Simulation summary

Ag6SiO4(SO4) (I4_1/amd, #141), mobile electrons / HSE06 + SOC / largest ratio of power factor to scattering time at room temperature 3.4 ×10¹⁰ W/(m K² s) / largest ratio of power factor to scattering time at 600 K 8.9 ×10¹⁰ W/(m K² s) / largest ratio of power factor to scattering time at 900 K 16 ×10¹⁰ W/(m K² s)
sulfur(VI) oxide (SO3) (P2_1/c, #14), mobile electrons / r2SCAN + SOC / largest ratio of power factor to scattering time at room temperature 3.6 ×10¹⁰ W/(m K² s) / largest ratio of power factor to scattering time at 600 K 9.7 ×10¹⁰ W/(m K² s) / largest ratio of power factor to scattering time at 900 K 16 ×10¹⁰ W/(m K² s)